{"compound": "Ti3Mo", "space_group": "Cmcm", "method": "r²SCAN", "mean ε2 of the transitions between bands from 800 to 2500 nm": 57.3, "mean absorption of a small sphere in water from 700 to 1350 nm [μm² per μm³]": 4.07, "mean absorption of a small sphere in water from 400 to 700 nm [μm² per μm³]": 13.3}